Simulation summary

1. magnesium phosphide (Mg3P2) in P-3m1, trigonal: diffusion Monte Carlo on cohesion (with LDA's fixed nodes) E_coh (DMC) 3.06 eV per atom
2. MgP4 in P21/c: diffusion Monte Carlo on cohesion (with LDA's fixed nodes) E_coh (DMC) 3.37 eV per atom
3. alpha-Sr3(PO4)2 in R-3m: diffusion Monte Carlo on cohesion (with LDA's fixed nodes) E_coh (DMC) 5.83 eV per atom